* Mn2Ge in I4/mmm: DFT-r2SCAN reflectance at 450 nm 49 %, reflectance at 550 nm 53 %, reflectance at 633 nm 56 %, reflectance at 650 nm 56 %